DFT results

1. rock-salt HfN (space group Fm-3m): TPSS cell volume V (Z = 4) 92.74 Å³, volume per atom 11.59 Å³
2. Ac₂HfN₂O₂ (space group I4/mmm): DFT-PBEsol unit cell volume 226.2 Å³, number of atoms in the cell 14
3. LaRuPtSi₂ (space group I-4m2): DFT-r2SCAN cell volume 178.5 Å³, number of atoms in the cell 10
4. TiCu₂Al₂ (space group I4/mmm): rev-vdW-DF2 unit cell volume (10 atoms) 142.6 Å³
5. alpha-MoB2 (space group P6/mmm): DFT (LDA) conventional cell volume (Z = 1) 25.33 Å³
6. FeGa2 (space group Pmmm): BLYP cell volume (Z = 1) 49.61 Å³
7. LiI (space group Fm-3m): PBE+D3 unit cell volume (8 atoms) 211.8 Å³, volume per atom 26.48 Å³
8. BaCaSbBr (space group R-3m): SevenNet-0 (machine-learned potential) unit cell volume (hexagonal axes, 24 atoms) 942.7 Å³
9. LaCuO₃ (space group C2/c): r2SCAN+U volume of the unit cell 558.0 Å³, number of atoms in the cell 40
10. KLaTi₂O₆ (space group Amm2): DFT-PBEsol volume of the conventional unit cell 234.8 Å³, number of formula units Z 2, volume per atom 11.74 Å³
11. Ga₃SbN₂As₂ (space group Pm): MACE-MPA-0 (machine-learned potential) unit cell volume 158.2 Å³, number of formula units Z 1
12. layered perovskite Sr₂RuO₄ (space group I4/mmm): revTPSS volume of the unit cell 191.0 Å³, number of formula units Z 2, volume per atom 13.64 Å³
13. NaCuC₂ (space group P4/mmm): SG4 cell volume 68.35 Å³, number of atoms in the cell 4
14. VH₂BO₅ (space group P1): DFT-r2SCAN volume of the unit cell (Z = 1) 93.42 Å³
15. AlB2-type MnB₂ (space group P6/mmm): DFT-PBEsol unit cell volume 22.26 Å³, number of formula units Z 1
16. CsKAu₂ (space group P4/mmm): BLYP unit-cell volume 165.3 Å³, number of atoms in the cell 4
17. LiB₂CN (space group Pnma): DFT-r2SCAN cell volume (20 atoms) 127.8 Å³, volume per atom 6.390 Å³
18. NaKCl₂ (space group R-3m): DFT-r2SCAN volume of the unit cell (hexagonal axes) 313.8 Å³, number of formula units Z 3
19. In₂Te (space group Cmcm): DFT-r2SCAN unit cell volume (Z = 4) 368.4 Å³, volume per atom 30.70 Å³
20. Mo₃TiSe₄Te₄ (space group Pm): r2SCAN+rVV10 unit cell volume 285.9 Å³, number of formula units Z 1, volume per atom 23.82 Å³
21. Sr₂MgTeO₆ (space group C2/m): r2SCAN+rVV10 cell volume (Z = 2) 245.6 Å³
22. Co₃CuN (space group Pm-3m): DFT-r2SCAN volume of the unit cell (Z = 1) 51.55 Å³
23. Zn₄TeS₃ (space group P-43m): r2SCAN+rVV10 unit cell volume (8 atoms) 171.1 Å³, volume per atom 21.39 Å³
24. HfNbCoGe2 (space group C2/m): DFT-r2SCAN cell volume 312.1 Å³, number of formula units Z 4